crystal, symmetry, system, functional, trap level E_t − E_v (-1/+1) [eV], trap depth E_c − E_t (-1/+1) [eV]
Ca3B2N4, Pnnm, interstitial H, DFT-HSE06, 2.52, 1.05